Computed values

the Wannier-Mott model (on r2SCAN's masses and permittivity) gives In2CdGeN4 [#121] (remark: by the Wannier-Mott model) a lowest singlet exciton binding energy based on G0W0 quasiparticle energies of 0.011 eV.